DFT results

monoclinic NiPtTe10 (space group C2/m, #12) by PBEsol+DMFT => maximum dynamically screened moment of a d shell in the paramagnetic state 0.110 μB, largest unscreened (instantaneous) d-shell local moment 1.019 μB, mass enhancement factor 1.065
Nb3Te (space group Pm-3n) by PBEsol+DMFT => maximum dynamically screened moment of a d shell in the paramagnetic state 0.041 μB, largest unscreened (instantaneous) d-shell local moment 1.736 μB, mass enhancement factor 1.099
monoclinic InCrO2 (space group C2/m, #12), (010)-plane biaxial strain: -0.75% by PBEsol+DMFT => maximum dynamically screened moment of a d shell in the paramagnetic state 2.919 μB, largest unscreened (instantaneous) d-shell local moment 3.062 μB
tetragonal CoAu8 (100) (space group I4/mmm, #139), slab thickness = 8.7 Å by PBEsol+DMFT (remark: not the ground state) => maximum dynamically screened moment of a d shell in the paramagnetic state 1.891 μB, largest unscreened (instantaneous) d-shell local moment 1.966 μB
monoclinic Ca2FeCo3Si2P2 (space group C2, #5) by PBEsol+DMFT => maximum dynamically screened moment of a d shell in the paramagnetic state 0.173 μB, largest unscreened (instantaneous) d-shell local moment 1.670 μB, mass enhancement factor 1.283
orthorhombic manganese(II) selenide (space group Cmcm, #63) by PBEsol+DMFT (remark: not the ground state) => maximum dynamically screened moment of a d shell in the paramagnetic state 4.463 μB, largest unscreened (instantaneous) d-shell local moment 4.508 μB
Sr2MnAsO6 (space group I4/m), H substituting for O (site 1 of 2), 1 in 24 by PBEsol+DMFT => maximum dynamically screened moment of a d shell in the paramagnetic state 4.566 μB, largest unscreened (instantaneous) d-shell local moment 4.615 μB
gamma′-tetranickel nitride, (001)-plane biaxial strain: -2.4% by PBEsol+DMFT => maximum dynamically screened moment of a d shell in the paramagnetic state 0.777 μB, largest unscreened (instantaneous) d-shell local moment 1.066 μB
Cr5MnRh6 (space group Cmmm) by PBEsol+DMFT (remark: not the ground state) => maximum dynamically screened moment of a d shell in the paramagnetic state 2.385 μB, largest unscreened (instantaneous) d-shell local moment 2.985 μB
hexagonal MnPd5 (space group P-62m, #189) by PBEsol+DMFT (remark: not the ground state) => maximum dynamically screened moment of a d shell in the paramagnetic state 4.142 μB, largest unscreened (instantaneous) d-shell local moment 4.216 μB
cubic TiTaFeCo (space group F-43m, #216), (001)-plane biaxial strain: -1% by PBEsol+DMFT => maximum dynamically screened moment of a d shell in the paramagnetic state 0.564 μB, largest unscreened (instantaneous) d-shell local moment 1.735 μB, mass enhancement factor 1.695
B19 VPt by PBEsol+DMFT => maximum dynamically screened moment of a d shell in the paramagnetic state 0.471 μB, largest unscreened (instantaneous) d-shell local moment 1.967 μB, mass enhancement factor 1.479
TiS3 (space group Cmcm), +0.75% biaxial strain in the (010) plane by PBEsol+DMFT => maximum dynamically screened moment of a d shell in the paramagnetic state 0.038 μB, largest unscreened (instantaneous) d-shell local moment 1.483 μB
trigonal Y3PdZn2 (space group P-3m1, #164) by PBEsol+DMFT => maximum dynamically screened moment of a d shell in the paramagnetic state 0.008 μB, largest unscreened (instantaneous) d-shell local moment 0.748 μB, mass enhancement factor 1.003
Ag2Cr2O7 (space group C2/m) by PBEsol+DMFT => maximum dynamically screened moment of a d shell in the paramagnetic state 0.044 μB, largest unscreened (instantaneous) d-shell local moment 1.713 μB
Nb3Mo2 (space group I4/mmm) by PBEsol+DMFT => maximum dynamically screened moment of a d shell in the paramagnetic state 0.058 μB, largest unscreened (instantaneous) d-shell local moment 1.745 μB, mass enhancement factor 1.095